First-principles data

Sr2Ir2Al3 (C2/m) by r2SCAN -> reflectivity at 450 nm 41 %, reflectivity at 550 nm 49 %, reflectivity at 633 nm 48 %, reflectivity at 650 nm 50 %
CuAl5Se8 (#216), at a temperature of 300 K by r2SCAN -> size of cubic forces relative to harmonic forces in per cent for classical thermal motion 18, percentage contribution of four-phonon processes to the scattering of heat-carrying phonons 6, tunnelling contribution as a percentage of thermal conductivity 6
Cu2MnHfS4 (I-42m), at 300 K by r2SCAN -> grain-interior phonon thermal conductivity parallel to a at 100 nm grain size 2.0 W/m·K, lattice contribution to the thermal conductivity along b within one grain of size 100 nm 2.0 W/m·K, κ_L ∥ c (within one 100 nm grain) 1.6 W/m·K
monoclinic YTaO4(001)/cubic Ho2O3(100) by r2SCAN+rVV10 with HSE06 band edges (remark: 4f levels left out) -> valence-band edge of YTaO4 above that of Ho2O3 -0.62 eV, conduction-band edge of YTaO4 above that of Ho2O3 -0.52 eV
3R-MoSe2 (#160), Br_Se defect, 3a site (0, 0, 0.42), most favorable growth conditions for the defect by r2SCAN+rVV10 with HSE06 band edges -> energy of defect formation with the Fermi level at the gap centre 1.11 eV
MgHgZn2Se4 (I-42m) by r2SCAN+rVV10 -> rms atomic displacement of magnesium per Cartesian direction at 0 K 0.060 Å, rms atomic displacement of mercury per Cartesian direction at 0 K 0.045 Å, rms atomic displacement of zinc per Cartesian direction at 0 K 0.050 Å, rms atomic displacement of selenium per Cartesian direction at 0 K 0.044 Å
YSc5Ga6 (#71) by r2SCAN -> imaginary part of the interband dielectric function at 0.5 eV 13, imaginary part of the interband dielectric function at 0.75 eV 18, imaginary part of the interband dielectric function at 1 eV 28, imaginary part of the interband dielectric function at 1.25 eV 43, imaginary part of the interband dielectric function at 1.5 eV 37, imaginary part of the interband dielectric function at 2 eV 27
Co2Ir2Ni (#8) by PET-OMat-S (machine-learned potential) -> ΔH_f 0.0 eV per atom
Sr2CdAs2 (#36), (010) surface plane, top layer Sr, then As and Cd by r2SCAN+rVV10 -> perpendicular relaxation of the outermost strontium atoms away from the slab's central plane -0.29 Å
ZnO(000-1)–Yb3Ge5 interface by r2SCAN with HSE06 band edges (remark: this method failed its lab check) -> Φ_Bn -0.94 eV, Φ_Bp 3.44 eV
CaCu5-type ThNi5, (11-22) surface plane by r2SCAN -> γ_surf 2.2 J/m²
YScCr2O6 (#146) by r2SCAN+U -> electron density-of-states effective mass 9.4 m0, N_c at 300 K 7.2e+20 cm^-3, energy of the next same-spin conduction band above the lowest conduction band 0.00 eV, valence-band hole effective mass 13 m0, m_dh* 15 m0, valence-band effective DOS at 300 K 1.5e+21 cm^-3
monoclinic LaTaO4 (P21/c), interstitial Na by the study of a defect (r2SCAN, against HSE06's band edges, with one trapped carrier's self-interaction removed) -> defect formation energy (DFE) with E_F at the center of the band gap, under defect-favoring growth conditions 0.12 eV, formation energy of the interstitial with the Fermi level at midgap, referenced to the pure element -0.43 eV
SrBi2O6 (#193), at a temperature of 600 K by r2SCAN -> median mean free path Λ of thermal energy carriers 21 nm, median velocity of the phonons responsible for heat conduction 2.2 km/s, median relaxation time τ of the heat carriers 7.8 ps
SrPt2Zn2 (#139) by r2SCAN -> density of states at the Fermi level with spin-orbit coupling 0.33 per eV per atom
amorphous In2O3–SnO2–ZnO–WO3 (33.3 mol% In2O3, 33.3 mol% SnO2, 25.3 mol% ZnO, 8 mol% WO3) by r2SCAN+rVV10 (remark: a learned potential made the glass) -> mass density 6.652 g cm⁻³, modulus of elasticity 98.180 GPa, cation coordination number (mean) 5.436, bond length (mean) 2.092 Å, formation energy per atom (E_form) -1.779 eV per atom
BaBiNbO6 (#163) by r2SCAN -> first-order pressure coefficient of the electronic gap 26.0 meV/GPa, calculated band gap volume deformation potential -1.85 eV, calculated direct band gap deformation potential ∂E_g,dir/∂ln V -1.29 eV, incompressibility K 71.4 GPa
AcB2O4Br (#2) by r2SCAN -> main component V_zz of the EFG tensor at Ac -20.7 ×10²¹ V/m², asymmetry parameter of the electric field gradient at Ac 0.46, main component V_zz of the EFG tensor at Br -7.48 ×10²¹ V/m², asymmetry parameter of the electric field gradient at Br 0.78, absolute value of eQV_zz/h at the bromine nucleus 55.9 MHz, highest zero-field quadrupole resonance frequency of the Br nuclei 30.6 MHz
CdY2Ag (P4/mmm), on the lattice of MgY2Ag by r2SCAN -> min. optical phonon freq. at Γ (imag. as negative) 72.62 1/cm
cubic Cu(110) covered by tetragonal Ti2N(110), coincidence cell 3 by r2SCAN+rVV10 -> work per unit area to separate the interface into two free surfaces 4.31 J/m², shortest interfacial contact distance 2.39 Å, ΔΦ (Ti2N relative to Cu) -1.30 eV
amorphous SiO2–Al2O3–P2O5 (67.5 mol% SiO2, 25.2 mol% Al2O3, 7.3 mol% P2O5) by r2SCAN+rVV10 (remark: a learned potential made the glass; this method failed its lab check; its conductivities tend to be low) -> κ_AF(600 K) 1.16 W/m·K
K6SnBr8 (#148) by r2SCAN+rVV10 -> vibrational free energy at 50 K 15 meV atom⁻¹, vibrational free energy at 100 K 6 meV atom⁻¹, vibrational free energy at 200 K -26 meV atom⁻¹, vibrational free energy at 298 K -70 meV atom⁻¹, vibrational free energy at 600 K -251 meV atom⁻¹, vibrational free energy at 1000 K -551 meV atom⁻¹
HgZnSn2As4 (#82) by r2SCAN+rVV10 -> ρ 6.30 g cm⁻³, formation energy ΔE_cp relative to the most competing phases 14 meV atom⁻¹, E_coh 2.84 eV per atom
RbRaF6 (#200), uniaxial strain ∥ [001]: +2%, transverse dimensions constant by PBEsol (remark: without LO-TO splitting) -> highest-frequency Γ mode without LO–TO splitting 341 1/cm
ScZrIn (P63/mmc), (10-10) surface, 17.3 Å film by HSE06 -> E_vac − E_F 3.6 eV
ScNiCuGa (#216) by r2SCAN (remark: metallic, and in good metals electrons carry most of the heat) -> B/G ratio 3.25, v_l 5.12 km/s, shear wave velocity 2.39 km/s, mean acoustic wave velocity 2.69 km/s, characteristic Debye temperature Θ 333 K, minimum lattice contribution to the thermal conductivity 0.95 W/m·K
TiTaSTe3 (#156), in the ZrTaSTe3 lattice by MS-PBEl -> D(E) averaged from about 0.2 eV below to about 0.2 eV above E_F 0.638 states/eV per atom
V5Co (#65) by r2SCAN -> shear modulus G 67 GPa
Ca2Al2Se5 (#164), at a temperature of 300 K by r2SCAN+rVV10 -> grain-interior phonon thermal conductivity parallel to a at 100 nm grain size 7.2 W/m·K, lattice contribution to the thermal conductivity along b within one grain of size 100 nm 7.2 W/m·K, κ_L ∥ c (within one 100 nm grain) 0.57 W/m·K
KLi4Cu3F12 (Im-3) by r2SCAN -> K 3p orbital occupancy per atom 6.0, K 3p-band center vs. E_F (occupied states) -10.54 eV, Cu 3d orbital occupancy per atom 8.9, Cu 3d-band center vs. E_F (occupied states) -2.03 eV, F 2p orbital occupancy per atom 5.7, F 2p-band center vs. E_F (occupied states) -3.36 eV
C10H18N2NiO8 (#14) by r2SCAN+rVV10 -> shear modulus G 10.5 GPa, modulus of elasticity 27.0 GPa, ν 0.29, ρ 1.69 g cm⁻³, incompressibility K 19.5 GPa, universal anisotropy index A^U 1.1
TlPb2NpCl8 (#47) by r2SCAN+rVV10 shifted to the HSE06 gap -> direct absorption onset at α = 1 μm⁻¹ 3.60 eV, calculated absorption onset relative to the band gap 0.43 eV, direct absorption onset at α = 10 μm⁻¹ 5.81 eV, 589 nm absorption coefficient due to k-conserving transitions 0.00 per μm, limiting efficiency of a 0.5-micrometre-thick solar cell based on the direct absorption spectrum 1.1 %